ordered Cd0.75Zn0.25Se0.5Te0.5 in R3m
functional: PET-OMat-S (machine-learned potential)
cell volume (hexagonal axes, 24 atoms): 753.0 Å³
volume per atom: 31.38 Å³

Hf2GeSiO8 in P3m1
functional: MACE-MPA-0 (machine-learned potential)
cell volume: 290.8 Å³
number of formula units Z: 1

Ga3AgAs2Te2 in P-4m2
functional: PET-MAD-S 1.6 (machine-learned potential)
cell volume: 212.9 Å³
number of atoms in the cell: 8
volume per atom: 26.62 Å³

Hg3CdSrBa in R3m
functional: r2SCAN meta-GGA
cell volume (hexagonal axes): 521.3 Å³
number of formula units Z: 3

Hg2OHCl in P2_1/m
functional: r2SCAN+D4
cell volume: 197.2 Å³
number of formula units Z: 2

AlB3P2As2 in R3m
functional: DFT-LDA
cell volume (hexagonal axes, 24 atoms): 344.7 Å³

In2BP2As in Cm
functional: r2SCAN meta-GGA
cell volume (Z = 2): 252.0 Å³

Ni5Ca in Imma
functional: r2SCAN meta-GGA
cell volume: 321.4 Å³
number of formula units Z: 4

TlCdFCl2 in P21/m
functional: rVV10
cell volume (Z = 2): 247.0 Å³
volume per atom: 24.70 Å³

Al5MoNbTi in P4/mmm
functional: SOGGA
cell volume: 124.2 Å³
number of formula units Z: 1

calcium ferrite-type Al2CaO4
functional: DFT (PBEsol)
cell volume (28 atoms): 263.8 Å³
volume per atom: 9.422 Å³

PMnO3 in P4mm
functional: rev-vdW-DF2
remark: not the ground state
cell volume (Z = 1): 58.07 Å³
volume per atom: 11.61 Å³